First-principles data

| formula | symmetry | method | volume of the conventional unit cell [Å³] | number of formula units Z | volume per atom [Å³] |
|---|---|---|---|---|---|
| GeSi2O6 | #21 | PET-OMat-S+D3(BJ) (machine-learned potential) | 264.5 | 2 | 14.69 |